Formula & Symmetry & Case & Theory & Remark & ΔE$_f$ [eV] \\
\hline
HfTaSSe$_3$ & No. 156 & neutral hafnium vacancy defect, 24-atom supercell, referenced to the pure elements & SevenNet-0 (machine-learned potential) & doubtful: it includes the strain energy of another functional's geometry & 5.51 \\